Computed values

Sr3BiN (Pm-3m) by r²SCAN, harmonic, at constant volume → lattice specific heat at 298 K in the harmonic approximation (r2SCAN) 118.0 J/(mol K)
MgB4 (Pnma) by r²SCAN, harmonic, at constant volume → lattice specific heat at 298 K in the harmonic approximation (r2SCAN) 68.0 J/(mol K) [measured: heat capacity = 70.35 J/(mol K) (299.53 K, corrected for impurities)]
Mn$_2$Ir (Cmmm) by r²SCAN, harmonic, at constant volume → lattice specific heat at 298 K in the harmonic approximation (r2SCAN) 69.9 J/(mol K)
bismuth oxyfluoride (BiOF) (I$\bar{4}$) by r²SCAN, harmonic, at constant volume → lattice specific heat at 298 K in the harmonic approximation (r2SCAN) 65.4 J/(mol K)
BiSbS3 (Pnma) by r²SCAN+rVV10, harmonic, at constant volume → lattice specific heat at 298 K in the harmonic approximation (r2SCAN) 117.0 J/(mol K)
Sc$_9$Mo$_{11}$Ge$_4$Si$_{12}$ (Pm), element: Ge by r²SCAN, harmonic, at constant volume → lattice specific heat at 298 K in the harmonic approximation (r2SCAN) 788 J/(mol K)
Sr3CaO4 (Pm-3m) by r²SCAN, harmonic, at constant volume → lattice specific heat at 298 K in the harmonic approximation (r2SCAN) 177.6 J/(mol K)
anti-ThCr2Si2-type Gd$_2$BiO$_2$ by r²SCAN, harmonic, at constant volume → lattice specific heat at 298 K in the harmonic approximation (r2SCAN) 108.5 J/(mol K)